First-principles data

We ran HSE06 on NbCoAg in P63/mmc (remark: another spin order may be lower) and found that its magnetic moment is 1.65 μB/formula unit.
When Li2FeS2 in P2/m is calculated with PBE, the magnetic moment is 0.00 μB/formula unit.
When Fe8Co2Si in C2/m is calculated with r2SCAN, the magnetic moment is 24.35 μB/formula unit.
When PdSiS in P213 is calculated with r2SCAN, the magnetic moment is 0.00 μB/formula unit.
When CsGaNpBr6 in P312 is calculated with r2SCAN+rVV10, the magnetic moment is 3.00 μB/formula unit.
When Cs2CrSnCl6 in C2/c is calculated with r2SCAN+U+rVV10 (remark: the magnetic order is undecided), the magnetic moment is 4.0 μB/formula unit.
When CaZrSe3 in Cmcm is calculated with r2SCAN, the magnetic moment is 0.00 μB/formula unit.
When HfCrTiN3 in Imm2 is calculated with PBE+rVV10L (remark: another spin order may be lower), the magnetic moment is 2.05 μB/formula unit.
We ran r2SCAN on Mn2Pd4GaSb in R-3m and found that its magnetic moment is 8.9 μB/formula unit.
When PdSeI in P42/mmc is calculated with optB86b-vdW, the magnetic moment is 0.00 μB/formula unit.
We ran PBEsol on Cr2Co5Ir in I4/mmm (remark: doubtful) and found that its magnetic moment is 0.49 μB/formula unit.
We ran r2SCAN on ZrCrPt6 in P4/mmm (remark: other calculations of this phase find no net moment) and found that its magnetic moment is 3.36 μB/formula unit.
When Fe7Ni in Cmmm is calculated with vdW-DF-C09 (remark: another spin order may be lower), the magnetic moment is 15.82 μB/formula unit.
When Ba2CrNbO6 in Fm-3m is calculated with MS1 (remark: not the ground state), the magnetic moment is 3.0 μB/formula unit.
When La2TeI2 in P-3m1 is calculated with r2SCAN+D4, the magnetic moment is 0.00 μB/formula unit.
We ran r2SCAN+rVV10 on Fr2HgGeTe4 in I-42m and found that its magnetic moment is 0.00 μB/formula unit.